DFT results

[HSE06] zirconium dioxide (ZrO2) in P21/c, argon hopping between interstitial positions, monoclinic, q=0: migration energy barrier Em parallel to the (1 0 0) plane = 2.25 eV
[r2SCAN] ScRuRhIn in Pmmm: reflectance dip wavelength = 410 nm, reflectivity at the dip wavelength = 43 %